DFT (r2SCAN) gives Sr₂ZnSbO₆ (space group R3̄, #148) an absorption cross section per unit volume of a small sphere in water from 400 to 700 nm of 4.4 μm²/μm³ and an absorption cross section per unit volume of a small sphere in water from 700 to 1350 nm of 24 μm²/μm³. DFT (r2SCAN) predicts that La2Ir5B4 (space group Fmmm) has an absorptive part of the interband relative permittivity at 0.5 eV of 15, an absorptive part of the interband relative permittivity at 0.75 eV of 8.8, an absorptive part of the interband relative permittivity at 1 eV of 15, an absorptive part of the interband relative permittivity at 1.25 eV of 27, an absorptive part of the interband relative permittivity at 1.5 eV of 20 and an absorptive part of the interband relative permittivity at 2 eV of 23. SCAN predicts that CrIr₃ (space group Pm3̄m, #221) (uniaxially strained by +3% along [111]) has an electronic density of states near the Fermi level (within about 0.2 eV) of 0.690 states/eV per atom, a Fermi velocity averaged over the Fermi surface of 5.714 10⁵ m/s, a degree of spin polarisation around EF of 38.31 % and a largest atomic spin magnetic moment of 2.396 μB. DFT (r2SCAN) predicts that Ca₂Ag₃Zn₂ (space group C2/m, #12) has an electric field gradient (EFG) Vzz at calcium nuclei of 0.98 ×10²¹ V/m², an asymmetry parameter of the electric field gradient at Ca of 0.11, a magnitude of e²qQ/h at the Ca site of 0.962 MHz, a highest pure quadrupole resonance frequency of calcium of 0.206 MHz, an electric field gradient (EFG) Vzz at zinc nuclei of 5.41 ×10²¹ V/m² and an asymmetry parameter of the electric field gradient at Zn of 0.08. DFT (r2SCAN) predicts that Y₄AgGa₃ (space group P4/mmm, #123) has a L* value of 79, a CIELAB red-green coordinate a* of 3, a CIELAB b* (+ yellow, − blue) of 1 and a chroma (C*ab) of 3. DFT (r2SCAN) predicts that AgZnSbO₄ (space group I4̄, #82) has a lowest optical phonon frequency at Γ (imaginary shown as negative) of 53.65 cm-1. r2SCAN with HSE06 band edges gives O on N's site in ZnBeGe2N4 (space group I-4) (in equilibrium with the phases into which the crystal would decompose) a formation energy with the Fermi level at midgap of 1.43 eV. DFT (r2SCAN) predicts that lutetium nickel borocarbide (space group I4/mmm, #139) has an average volume per atom of 10.4 Å³ per atom.